Calculations on AgNbTeO6 (P-31c) with DFT-r2SCAN yield an effective mass of conduction electrons within the a–b plane of 0.52 m0 and an electron effective mass along c of 6.1 m0.

Calculations on Yb₃CoSn₆ (#63) with DFT-r2SCAN yield a plasma frequency ωp of 2.08 eV, a Fermi-surface rms average of vF of 2.85 ×10⁵ m/s, a figure of merit ρ0λ of 34.6 ×10⁻¹⁶ Ω m², a lowest plasma frequency ωp of 1.97 eV, a maximum plasma frequency of 2.23 eV and a product of resistivity and electron mean free path along the most favourable axis of 30.9 ×10⁻¹⁶ Ω m².

With r2SCAN with spin–orbit coupling, we obtain for MnRuRhSn (#216) an orbital moment μL of Ru with magnetisation parallel to [1 1̄ 1] of -0.019 μ_B and an orbital moment μL of Ru with magnetisation parallel to [110] of -0.006 μ_B.

Calculations on Sr₃ZnPdO₆ (#167) with DFT-r2SCAN yield a shear modulus of elasticity of 60.4 GPa, a tensile modulus of 155 GPa, a Poisson ratio of 0.29, a ρ of 5.95 g/cm3, a bulk modulus under hydrostatic loading of 120 GPa and an elastic anisotropy (universal index) of 0.25.

With DFT-HSE06, we obtain for chalcopyrite CuGaS₂ an enthalpy of formation of -0.74 eV/atom.

With DFT-PBEsol, we obtain for BaLuCuSe₃ (#63) (remark: without LO-TO splitting) a highest optical phonon frequency at Γ of 191 cm^-1.

With DFT-r2SCAN, we obtain for Be₂PN₃ (#36) an average phonon frequency of the Be atoms of 633 cm^-1, an average phonon frequency of the P atoms of 590 cm^-1 and an average phonon frequency of the N atoms of 690 cm^-1.

Calculations on Sr₂AgAu₃Zn₄ (#115) with DFT-r2SCAN (remark: metallic, and in good metals electrons carry most of the heat) yield a ratio of bulk modulus to shear modulus of 6.16, a P-wave velocity VP of 3.12 km/s, a shear sound velocity of 1.14 km/s, a Debye velocity of 1.29 km/s, a θD of 139 K and a glass limit of κ_lat of 0.39 W m-1 K-1.

With DFT-r2SCAN, we obtain for Zr₇Sn (#225) an enthalpy of formation of -0.15 eV/atom.

Calculations on YMg₃Cu₈ (#160) with DFT-r2SCAN yield a bulk elastic modulus of 102 GPa.

With DFT-r2SCAN, we obtain for Pd₇AuAs₂ (#139) a resistivity–mean free path product along the worst axis of 14.8 ×10⁻¹⁶ Ω m².

Calculations on TlNiIrCl₆ (#149) with r2SCAN+U+rVV10 yield a computed direct band gap of 2.23 eV and a computed band-gap energy (incl. SOC) of 1.92 eV.